Q: What does DFT-r2SCAN give for triclinic Cu₂ZnSiSeS₃ [P1] (temperature: 300)?
A: The lattice thermal conductivity in its best direction at 300 K by the Boltzmann equation in r2SCAN is 5.55 W/(m K), the mean lattice thermal conductivity with one isotope of each element at 300 K by the Boltzmann equation in r2SCAN is 5.42 W/(m K), the share of the heat-carrying phonons' scattering that is by four-phonon collisions at 300 K by the Boltzmann equation in r2SCAN is 10.5 %, the free path beyond which half of the heat is carried at 300 K by the Boltzmann equation in r2SCAN is 133.0 nm, the lattice thermal conductivity along a at 300 K by the Boltzmann equation in r2SCAN is 5.25 W/(m K) and the lattice thermal conductivity along b at 300 K by the Boltzmann equation in r2SCAN is 5.46 W/(m K).

Task: estimate the DFT-PBEsol result for rhombohedral Au₆Al [R-3] (pressure: 10 GPa) (remark: doubtful).
Answer: refractive index at 589 nm 0.884

Q: What does DFT-HSE06 give for cubic Be₅Fe [F-43m] (+3% strain along [001], no Poisson relaxation)?
A: The computed band gap is 0.00 eV.

Q: What does DFT-r2SCAN give for Sr2MgCu4Ge3 [P-4m2]?
A: The interband ε2 (0.5 eV) is 59, the interband ε2 (0.75 eV) is 33, the interband ε2 (1 eV) is 24, the interband ε2 (1.25 eV) is 18, the interband ε2 (1.5 eV) is 16 and the interband ε2 (2 eV) is 9.8.

Task: estimate the DFT-r2SCAN result for orthorhombic MgCd₂S₃ [Cmc2₁].
Answer: rms displacement along one axis at 298 K (Mg) 0.119 Å, rms displacement along one axis at 298 K (Cd) 0.130 Å and rms displacement along one axis at 298 K (S) 0.115 Å

Q: What does DFT-r2SCAN give for disodium sulfate-III?
A: The electronic permittivity is 2.22, the refractive index is 1.49, the birefringence is 0.002, the reflectance below the gap is 0.039, the electronic polarisability is 5.95 Å³ per formula unit and the highest polar longitudinal frequency is 1224 cm-1.
As measured, Na2SO4 (Fddd) has a refractive index of 1.464 (298 K). As measured, Na2SO4 (thenardite, Fddd) has a size of the birefringence of 0.015 (single crystal, at 589 nm).

Task: estimate the r2SCAN with spin–orbit coupling result for p-type transport in stannite Cu₂HgGeS₄ (remark: The undoped crystal's own electrons and holes change the coefficient by 10 μV/K or more up to 10¹⁹ per cm³ at 600 K and up to 10²⁰ at 900 K, and the second set's often at heavier doping and lower temperature too. Those values, of which some even have their sign reversed, hang on the gap, and on giving electrons and holes the same relaxation time. r2SCAN usually makes a gap too narrow. HSE06 gives these bands a gap of 1.09 eV).
Answer: highest power factor over relaxation time (300 K) 16 ×10¹⁰ W/(m K² s), highest power factor over relaxation time (600 K) 45 ×10¹⁰ W/(m K² s) and highest power factor over relaxation time (900 K) 72 ×10¹⁰ W/(m K² s)

Task: estimate the r2SCAN+rVV10 result for Ag₂GeO₃(010) deposited on rhombohedral Al₂O₃(01-12).
Answer: work of separation 2.02 J/m², shortest distance across 1.81 Å and interface dipole -0.209 eV